Formula, Space group, Functional, Remark, Result
KScO2, P63/mmc, DFT (r2SCAN), -, unit-cell volume (Z = 2) 109.8 Å³
AgHg2GaSe2S2, Fmm2, hybrid DFT (HSE06), -, cell volume (Z = 4) 816.8 Å³
Y3PSbAs, C2/m, PET-OMAD-S (machine-learned potential), -, volume of the conventional unit cell 592.3 Å³; number of formula units Z 4; volume per atom 24.68 Å³
beta-ZnMoO4, -, r2SCAN+D3(BJ)-ATM, -, unit-cell volume 129.9 Å³; number of atoms in the cell 12; volume per atom 10.82 Å³
Cd2AsI, P3m1, revPBE+D3, -, unit cell volume (Z = 1) 134.6 Å³; volume per atom 33.64 Å³
LiMn2SbTe, P4mm, DFT (r2SCAN), -, volume of the unit cell (Z = 1) 127.7 Å³
RuCo2Ga, Fm-3m, hybrid DFT (HSE06), -, conventional cell volume (Z = 4) 203.7 Å³
Co7Ni, Fm-3m, DFT (r2SCAN), -, unit-cell volume (32 atoms) 344.0 Å³
Ti12In2GaSn, P-6m2, MACE-MPA-0 (machine-learned potential), -, unit cell volume 282.1 Å³; number of formula units Z 1
WAl8, I4/mmm, PET-OMat-S (machine-learned potential), -, cell volume V (Z = 2) 287.9 Å³
C12H10Se2, P21/c, HSE06+D3, -, unit cell volume (48 atoms) 576.3 Å³; volume per atom 12.01 Å³
hexagonal close-packed Zr, -, DFT (PBEsol), -, unit-cell volume (2 atoms) 44.92 Å³
Sc3Ag3Au2, P-62m, DFT (r2SCAN), -, volume of the unit cell 156.8 Å³; number of formula units Z 1
Ni5ZnP, P4/mmm, DFT (r2SCAN), -, unit-cell volume (Z = 1) 78.68 Å³; volume per atom 11.24 Å³
Al2AsSb, Cm, DFT (PBE), -, cell volume V 427.5 Å³; number of formula units Z 4
FeCo2PtB2, Fmm2, DFT (r2SCAN), -, unit-cell volume (Z = 4) 235.9 Å³; volume per atom 9.829 Å³
Na2GeO3, Cmc21, PBEsol+D3, -, cell volume V 330.3 Å³; number of atoms in the cell 24; volume per atom 13.76 Å³
W3SeS4Te, Cm, GFN1-xTB (tight binding), doubtful: it relaxed to a cell whose proportions differ from the given one's by over 8%, volume of the conventional unit cell 319.2 Å³; number of atoms in the cell 18; volume per atom 17.73 Å³
NO3Cl, P21, rev-vdW-DF2, -, unit-cell volume (10 atoms) 166.6 Å³; volume per atom 16.66 Å³
Y2Cu8InSn, P-4m2, DFT (r2SCAN), -, cell volume (Z = 1) 186.2 Å³; volume per atom 15.52 Å³
Y10Ta4O25, Pm, r2SCAN+rVV10, -, unit cell volume (Z = 2) 1008 Å³; volume per atom 12.92 Å³
Zr4Cr4MnFe3, Amm2, DFT (r2SCAN), -, conventional cell volume 379.0 Å³; number of formula units Z 2; volume per atom 15.79 Å³
Mo3Ru3Al5, Cm, PET-OMat-S (machine-learned potential), -, volume of the unit cell 328.1 Å³; number of formula units Z 2
PtZn5, P-62m, DFT (r2SCAN), -, unit cell volume 83.88 Å³; number of atoms in the cell 6
CdO, Pm-3m, vdW-DF-cx, -, cell volume V 24.12 Å³; number of atoms in the cell 2
Cs2Na2ZrSe4, C222, DFT (r2SCAN), -, unit cell volume (18 atoms) 677.2 Å³; volume per atom 37.62 Å³
SiSb4Te7, P-3m1, vdW-DF3-opt2, -, unit cell volume 374.0 Å³; number of formula units Z 1
Ta3W2C5, C2/m, PET-OMat-S (machine-learned potential), -, volume of the conventional unit cell (20 atoms) 219.1 Å³
Pb2SnSi3C6, P1, SevenNet-l3i5 (machine-learned potential), -, unit cell volume 175.7 Å³; number of formula units Z 1
BiGaSO6, P312, DFT (PBEsol), -, conventional cell volume 101.4 Å³; number of atoms in the cell 9; volume per atom 11.27 Å³
Ga6AlAsSb6, Imm2, DFT (r2SCAN), -, unit cell volume (Z = 2) 782.5 Å³
CdPbGePAs, P1, vdW-DF2, -, volume of the unit cell 145.5 Å³; number of atoms in the cell 5